DFT results

We ran r²SCAN on K3PO4 (Pnma) and found that its per-axis rms displacement of K atoms from equilibrium at 0 K is 0.061 Å, its per-axis rms displacement of P atoms from equilibrium at 0 K is 0.045 Å and its per-axis rms displacement of O atoms from equilibrium at 0 K is 0.069 Å.